Calculations on B-doped GeSi (50% Si, [B] = 10^19.2 cm⁻³) grown at 900 °C with HSE (25% exact exchange in Si, 33% in Ge) defect energies in mass action yield a log10 of the hole concentration in cm⁻³ of 19.20 and a supersaturation Δμ of 0.215 eV.

With PBEsol, we obtain for AgBr (space group F-43m) a Voigt-Reuss-Hill Poisson ratio ν_VRH of 0.448. When AgBr (Fm-3m) is measured, the Poisson's ratio is 0.401 (treated as isotropic solid).

Calculations on HfCuTlS3 (space group Cmcm) with r2SCAN yield a mass per unit volume of 7.00 g/cc, a signed distance to the hull of all other phases (positive above) of -70 meV atom⁻¹ and a cohesive energy per atom of 4.70 eV per atom.

Calculations on ZrO2: monoclinic ZrO2 with 2 H added, structure 88c297 with PBEsol yield a ΔE vs. initial structure of -1.84 eV.

With HSE06@PBE, we obtain for MoSeTe (space group P-6m2) a calculated E_g of 1.0 eV.

Calculations on Nb2Cd2Mg2O9 (space group P-3c1) with HSE06 yield a calculated minimum vertical gap between the valence and conduction bands of 3.92 eV.

Calculations on Ga2TeSe (space group P6_3mc) (-3% biaxial strain in the (0001) plane) with r²SCAN+rVV10 yield a min. optical phonon freq. at Γ (imag. as negative) of 17.04 cm⁻¹.

Calculations on CaGa2 (space group P63/mmc) with r2SCAN yield a volume per atom of 21 Å^3/atom.

With r2SCAN, we obtain for MnTaB (space group Cmcm) a largest atomic magnetic moment of 3.31 μ_B, a magnetization of 0.00 T, an abs(P(E_F)) of 0.0 % and an energy of the lowest non-ferromagnetic order relative to the ferromagnetic state of -45 meV per magnetic atom.

Calculations on Mg(SCN)2 (space group P21/c) with r2SCAN yield a mass per unit volume of 1.95 g/cc, a signed distance to the hull of all other phases (positive above) of 235 meV atom⁻¹ and a cohesive energy per atom of 4.88 eV per atom.

With PBE, we obtain for HfTaReOs (space group Pnma) a mass per unit volume of 18.15 g/cc, a signed distance to the hull of all other phases (positive above) of 62 meV atom⁻¹, a cohesive energy per atom of 8.17 eV per atom and a total density of states (TDOS) at E_F of 0.19 per eV per atom.

With HSE06, we obtain for MoSeBr (space group F-43m) a calculated minimum vertical gap between the valence and conduction bands of 1.72 eV.